Cs2AuCl (Cmcm) by r²SCAN+rVV10 -> smallest gold–gold separation d_min 2.97 Å, minimum cesium–chlorine bond distance d_min 3.37 Å
K₂SnTe₃O₁₂ (R3̄m) by r²SCAN -> minimum tellurium–oxygen bond distance d_min 1.88 Å, minimum tin–oxygen bond distance d_min 2.04 Å, minimum potassium–oxygen bond distance d_min 2.99 Å
CsRb₄CuP₂ (P6₃/mmc) by r²SCAN+rVV10 -> minimum copper–phosphorus bond distance d_min 2.22 Å, minimum rubidium–phosphorus bond distance d_min 3.34 Å, minimum cesium–copper bond distance d_min 3.41 Å
Ba₂Gd₂O₅ (P4mm) by r²SCAN -> minimum gadolinium–oxygen bond distance d_min 2.15 Å, minimum barium–oxygen bond distance d_min 2.66 Å
CsRbGeCl₄ (I4mm) by r²SCAN+rVV10 -> minimum germanium–chlorine bond distance d_min 2.53 Å, minimum rubidium–chlorine bond distance d_min 3.24 Å, minimum cesium–chlorine bond distance d_min 3.39 Å
Ti2ZnN (P63/mmc) by r²SCAN -> minimum titanium–nitrogen bond distance d_min 2.07 Å, minimum titanium–zinc bond distance d_min 2.80 Å
CdSbSe2Cl (C2/m) by r²SCAN+rVV10 -> minimum antimony–selenium bond distance d_min 2.63 Å, minimum cadmium–chlorine bond distance d_min 2.67 Å, minimum cadmium–selenium bond distance d_min 2.71 Å
CaY₃Cu₄ (R3̄m) by r²SCAN -> minimum yttrium–copper bond distance d_min 2.93 Å, minimum calcium–copper bond distance d_min 3.03 Å
La₃Sc (Pm3̄m) by r²SCAN -> smallest lanthanum–lanthanum separation d_min 3.63 Å, minimum lanthanum–scandium bond distance d_min 3.63 Å
KBiGe₂Cl₈ (P1̄) by r²SCAN+rVV10 -> minimum germanium–chlorine bond distance d_min 2.29 Å, minimum bismuth–chlorine bond distance d_min 2.69 Å, minimum potassium–chlorine bond distance d_min 3.03 Å
Sc₂IrAgC (P4/mmm) by r²SCAN -> minimum iridium–carbon bond distance d_min 1.92 Å, minimum scandium–carbon bond distance d_min 2.31 Å, minimum scandium–silver bond distance d_min 3.00 Å
ZrTi3V8 (Cm) by r²SCAN -> smallest vanadium–vanadium separation d_min 2.41 Å, minimum titanium–vanadium bond distance d_min 2.82 Å, minimum zirconium–vanadium bond distance d_min 2.91 Å